At the r2SCAN+rVV10 level, tetragonal rubidium ytterbium bromide (Rb<sub>2</sub>YbBr<sub>4</sub>) [No. 139] shows a unit-cell volume (14 atoms) of 532.4 Å³.
At the DFT-r2SCAN level, orthorhombic rhenium boride (Re<sub>4</sub>B<sub>3</sub>) [No. 62] shows a unit-cell volume (Z = 4) of 305.2 Å³.
According to PBE+U, cubic barium vanadium iridium oxide (Ba<sub>2</sub>VIrO<sub>6</sub>) [No. 225] has a unit-cell volume (40 atoms) of 514.8 Å³ and a volume per atom of 12.87 Å³.
According to r2SCAN+rVV10, C4H9O3ReS [P212121, orthorhombic] has a unit-cell volume (Z = 4) of 745.2 Å³.
At the DFT-HSE06 level, cubic intermetallic PdGaSn [No. 216] shows a unit-cell volume of 239.9 Å³ and a number of atoms in the cell of 12.
According to r2SCAN+rVV10, indium nitride (InN) has a unit-cell volume of 62.09 Å³, a number of atoms in the cell of 4 and a volume per atom of 15.52 Å³.
At the PET-OMat-S (machine-learned potential) level, ZrTaTi2Ge2 [P4mm] shows a unit-cell volume (6 atoms) of 103.5 Å³.
At the DFT-r2SCAN level, hexagonal Y<sub>2</sub>CTe [No. 194] shows a unit-cell volume of 179.8 Å³ and a number of atoms in the cell of 8.
According to revPBE, SnSrTi2O6 [Amm2] has a unit-cell volume of 286.2 Å³ and a number of atoms in the cell of 20.
According to r2SCANh, tetragonal magnesium mercury zinc sulfide (Mg<sub>2</sub>HgZnS<sub>4</sub>) [No. 121] has a unit-cell volume (16 atoms) of 360.5 Å³.
At the r2SCAN+U level, Fe2P2O7 [P21/c] shows a unit-cell volume of 244.0 Å³ and a number of formula units Z of 2.
According to MACE-MPA-0 (machine-learned potential), K3SbCl6 [Fm-3m] has a unit-cell volume of 1436 Å³ and a number of atoms in the cell of 40.
According to revPBE, zinc blende AlN has a unit-cell volume (Z = 4) of 87.10 Å³.
At the DFT-r2SCAN level, BiCu3Fe4O12 [R-3] shows a unit-cell volume (hexagonal axes, Z = 3) of 591.6 Å³.
At the DFT-HSE06 level, monoclinic CaC<sub>2</sub>N<sub>2</sub>Se<sub>2</sub> [No. 15] shows a unit-cell volume of 542.6 Å³ and a number of atoms in the cell of 28.
At the DFT-PBEsol level, monoclinic CdCu<sub>2</sub>GeS<sub>2</sub>Te<sub>2</sub> [No. 5] shows a unit-cell volume (Z = 2) of 376.3 Å³.